Simulation summary

We ran DFT-HSE06 on C14H8Cl2N2O2 (P21/c) and found that its computed energy gap is 3.2 eV.
We ran r²SCAN+rVV10 on Tl5ScS4 (C2/m) and found that its E_above_hull is 30 meV atom⁻¹, its cohesive energy (E_coh) is 3.70 eV per atom, its theoretical density is 7.34 g/cm³ and its formation energy per atom including spin-orbit coupling is -0.812 eV per atom.
We ran TPSS on PtAg2CuAl4 (P3m1) and found that its computed energy gap is 0.0 eV.
We ran r²SCAN+rVV10 on SrMg2BiSb (P3m1) and found that its pressure coefficient of the band gap dE_g/dP is -16.4 meV/GPa, its computed slope of Eg versus the natural logarithm of volume is 0.66 eV, its computed derivative of the smallest direct gap with respect to ln V is -3.67 eV and its bulk modulus (K) is 40.4 GPa.